DFT results

| compound | space group | method | remark | energy of formation [eV/atom] | measured |
|---|---|---|---|---|---|
| CaC2 | I4/mmm | rVV10 | - | -0.12 | formation enthalpy -59.8 kJ/mol (C11, 298 K) |
| KLi$_2$P | R3m | BLYP | - | -0.70 | - |
| K$_3$LuBi$_2$O$_8$ | P-3m1 | DFT-r2SCAN | - | -1.68 | - |
| C13H7CdNO5 | #2 | r2SCAN+rVV10 | - | -0.37 | - |
| Mn$_2$Fe$_2$BAs$_2$ | I4/m | DFT-r2SCAN | - | -0.22 | - |
| Sc$_2$ZrNi$_4$Ge$_2$Si$_2$ | Immm | DFT-r2SCAN | - | -0.86 | - |
| Ni$_5$Sn | Cmmm | DFT-r2SCAN | - | -0.04 | - |
| K$_8$Zn$_8$Mo$_{12}$O$_{47}$(O$_2$) | P1 | DFT-r2SCAN | - | -2.05 | - |
| ZnSbS | Pmn2$_1$ | GAM | - | -0.12 | - |
| SrLaAg$_2$Bi$_2$ | P-3m1 | r2SCAN+SOC | - | -0.67 | - |
| YGaF6 | Fm-3m | DFT (LDA) | doubtful: it includes the strain energy of another functional's geometry | -3.56 | - |
| Zn$_3$BN$_3$ | R3c | DFT-r2SCAN | - | -0.28 | - |
| La$_8$GaGe$_5$ | I-4 | DFT-r2SCAN | - | -0.89 | - |
| Ru$_4$GeSi$_3$ | R3 | DFT-r2SCAN | - | -0.55 | - |
| Rb2TeI2Br4 | I4/mmm | r2SCAN+rVV10 | - | -1.08 | - |
| Ho$_3$NSe$_3$ | C2/c | DFT-r2SCAN | - | -2.16 | - |